According to r2SCAN, Mn2Co4GaP (I41/amd) has a density of 8.36 g/cm³, an energy above competing phases of 12 meV/atom, a cohesive energy of 4.29 eV/atom and a states at Fermi level of 0.30 per eV per atom.
At the r2SCAN level, Li3Ga2 (R-3m) shows a density of states within about 0.2 eV of the Fermi level of 0.177 states/eV per atom.
At the PBE level, TlCu2Se2 (I4/mmm) shows a volume of 22 Å³/atom.
At the r2SCAN level, Li2CaSiO4 (I-42m) (temperature: 300) shows a lattice thermal conductivity in its best direction at 300 K by the Boltzmann equation in r2SCAN of 8.94 W/(m K), a mean lattice thermal conductivity with one isotope of each element at 300 K by the Boltzmann equation in r2SCAN of 8.05 W/(m K), a share of the heat-carrying phonons' scattering that is by four-phonon collisions at 300 K by the Boltzmann equation in r2SCAN of 12 % and a free path beyond which half of the heat is carried at 300 K by the Boltzmann equation in r2SCAN of 21.2 nm.